Computed values

crystal  symmetry  system  method  remark  result  lab value
orthorhombic CuScB (100) surface  Cmcm  t_film = 5.1 Å  DFT-r2SCAN  -  work function 4.11 eV  -
orthorhombic PtPd₅Ta₄  Cmmm  -  DFT-PBEsol  -  formation energy -0.42 eV per atom  -
La2PdIn  P4/mmm  -  DFT-r2SCAN  -  mean Bader basin volume (La) 24.2 Å³; mean Bader basin volume (Pd) 27.8 Å³; mean Bader basin volume (In) 34.8 Å³  -
Ba(AsF6)(BF4)  Pnma  -  DFT-r2SCAN  -  mean Bader charge (Ba) 1.83 e; mean Bader charge (B) 2.53 e; mean Bader charge (As) 3.28 e; mean Bader charge (F) -0.76 e  -
orthorhombic Sn₂GaMg₃  Cmmm  -  DFT-r2SCAN  -  plasma frequency 7.12 eV; rms Fermi velocity 11.0 ×10⁵ m/s; resistivity times mean free path 11.1 ×10⁻¹⁶ Ω m²; lowest plasma frequency 6.69 eV; highest plasma frequency 7.63 eV; resistivity times mean free path along best axis 9.55 ×10⁻¹⁶ Ω m²  -
MgIn  P4/mmm  -  DFT-r2SCAN  -  absorption of a small sphere in water (400 to 700 nm) 5.5 μm²/μm³; absorption of a small sphere in water (700 to 1350 nm) 3.0 μm²/μm³  -
perovskite neodymium chromite  -  -  r2SCAN+U  4f levels left out  energy above hull 0.0 meV/atom; density 7.02 g/cm³; net moment without 4f moments 0.00 μB per formula unit  density 7.088 g/cm³ (perovskite, from unit-cell volume)
cubic ordered Hf₀.₂₅Ti₀.₇₅N  Pm-3m  -  DFT-r2SCAN  -  resistivity at 300 K of a square wire 8 nm wide in r2SCAN 25.8 μΩ cm  -
orthorhombic AlPdAu₂  Cmcm  -  DFT-r2SCAN  -  electrons per atom (filled shells, Au 5d) 9.7; band centre from the Fermi level (filled shells, Au 5d) -4.90 eV; electrons per atom (filled shells, Pd 4d) 9.4; band centre from the Fermi level (filled shells, Pd 4d) -2.80 eV; electrons per atom (filled shells, Al 3p) 2.3; band centre from the Fermi level (filled shells, Al 3p) -4.41 eV  -
orthorhombic Ru₃Er₂Ge₅  Ibam  -  DFT-r2SCAN  -  interband ε2 (3 eV) 16; interband ε2 (5 eV) 12  -
BaCa2As2  P-3m1  -  DFT-HSE06  -  electronic permittivity 6.35; refractive index 2.52; birefringence 0.056; reflectance below the gap 0.186; electronic polarisability 24.9 Å³ per formula unit  -
orthorhombic Ga₅Pd₂Y  Immm  -  DFT-r2SCAN  -  colour CIELAB (L*) 83; colour CIELAB (a*) -2; colour CIELAB (b*) 0.00; colour CIELAB (C*) 2  -
In2BiP  I-42d  -  DFT-HSE06  -  Young's modulus in HSE06 62 GPa; shear modulus in HSE06 24 GPa; bulk modulus 49.2 GPa  -
monoclinic Sr₂Ge₂Se₅  P2₁/c  -  r2SCAN+rVV10  -  energy above hull 0.0 meV/atom; cohesive energy 4.09 eV/atom; density 4.98 g/cm³  density 4.992 g/cm³ (monoclinic, calculated from lattice parameters)
tetragonal Au₃Pt  P4/mmm  -  PET-OMat-S (machine-learned potential)  -  volume 17.3 Å³ per atom  -
tetragonal ZnPbCs₂O₄  I-4  -  DFT-r2SCAN  -  mean electron effective mass 0.44 electron masses  -